{"compound": "SnSe3", "space_group": "P21/m", "method": "G₀W₀@r²SCAN", "reduction in band dispersion at E_F by G₀W₀ corrections to r²SCAN [%]": -8, "G0W0 occupied bandwidth (r2SCAN starting point) [eV]": 8.35, "Z(E_F) from r2SCAN-based G0W0": 0.684}